Simulation summary

C4H12Br4CuN2 (No. 15) was studied in r2SCAN+rVV10, where its net magnetic moment equals 0.0 μB per atom.
Within HSE06, RbBaMnO4 (No. 62) is found to have a sizes of the largest moments within atomic spheres (Mn) of 1.55 μB.
Within r²SCAN, TlPaO3 (No. 227) is found to have a net magnetic moment of 0.0 μB per atom.
CeY2PuO8 (No. 47) was studied in r²SCAN, where its energy above hull equals 52 meV/atom, its cohesive energy equals 6.63 eV/atom, its density equals 7.53 g/cm³ and its formation energy with spin-orbit coupling equals -3.489 eV/atom.